Computed values

formula & symmetry & method & remark & E$_{form}$ [eV/atom] \\
\hline
Ti$_4$Ru$_5$Sn & P4/mmm & vdW-DF-cx & doubtful: it includes the strain energy of another functional's geometry & -0.64 \\
Cu$_5$Au & Cm & r2SCAN & - & 0.02 \\